First-principles data

[r²SCAN] MnFeAl₂ (I4/mmm, tetragonal): unscreened Drude plasma frequency ħω_p = 3.11 eV, position of the lowest plasmon resonance = 17.79 eV, absorptance averaged over the solar spectrum in the opaque limit = 44 %, visible light transmittance of a 10 nm film = 22 %, width of the photon-energy range with hyperbolic dispersion = 0.00 eV, absorptive part ε_2 of the interband dielectric function averaged from 800 to 2500 nm = 36
[r²SCAN] Hf₄Rh₂In₅ (P2/m, monoclinic): unscreened Drude plasma frequency ħω_p = 3.45 eV, lowest principal unscreened plasma frequency = 2.17 eV, position of the lowest plasmon resonance = 13.50 eV, −Re(ε)/Im(ε) at a wavelength of 633 nm = 0.07, absorptance averaged over the solar spectrum in the opaque limit = 42 %, visible light transmittance of a 10 nm film = 23 %
[r²SCAN] Mg₆Pt₂Sn (Immm, orthorhombic): unscreened Drude plasma frequency ħω_p = 3.65 eV, lowest principal unscreened plasma frequency = 3.46 eV, position of the lowest plasmon resonance = 11.40 eV, −Re(ε)/Im(ε) at a wavelength of 633 nm = 1.1, absorptance averaged over the solar spectrum in the opaque limit = 25 %, visible light transmittance of a 10 nm film = 27 %
[r²SCAN] Sc₂RhB₆ (Pbam, orthorhombic): unscreened Drude plasma frequency ħω_p = 2.50 eV, lowest principal unscreened plasma frequency = 2.40 eV, position of the lowest plasmon resonance = 21.99 eV, absorptance averaged over the solar spectrum in the opaque limit = 51 %, visible light transmittance of a 10 nm film = 26 %, width of the photon-energy range with hyperbolic dispersion = 0.00 eV
[r²SCAN] LaCoAl₂ (Cmcm, orthorhombic): unscreened Drude plasma frequency ħω_p = 3.39 eV, lowest principal unscreened plasma frequency = 3.11 eV, position of the lowest plasmon resonance = 14.30 eV, absorptance averaged over the solar spectrum in the opaque limit = 44 %, visible light transmittance of a 10 nm film = 24 %, width of the photon-energy range with hyperbolic dispersion = 0.00 eV
[r²SCAN] V₂AuAl (I4/mmm, tetragonal): unscreened Drude plasma frequency ħω_p = 4.09 eV, lowest principal unscreened plasma frequency = 3.66 eV, absorptance averaged over the solar spectrum in the opaque limit = 47 %, visible light transmittance of a 10 nm film = 18 %, absorptive part ε_2 of the interband dielectric function averaged from 800 to 2500 nm = 21
[r²SCAN] YIr₄Ge₆ (I4̄2m, tetragonal): unscreened Drude plasma frequency ħω_p = 2.88 eV, lowest principal unscreened plasma frequency = 0.88 eV, position of the lowest plasmon resonance = 19.49 eV, absorptance averaged over the solar spectrum in the opaque limit = 56 %, visible light transmittance of a 10 nm film = 27 %, width of the photon-energy range with hyperbolic dispersion = 0.32 eV
[r²SCAN] MoIr₅ (P6̄2m, hexagonal): unscreened Drude plasma frequency ħω_p = 5.44 eV, lowest principal unscreened plasma frequency = 4.56 eV, position of the lowest plasmon resonance = 12.15 eV, −Re(ε)/Im(ε) at a wavelength of 633 nm = 0.14, absorptance averaged over the solar spectrum in the opaque limit = 30 %, visible light transmittance of a 10 nm film = 9 %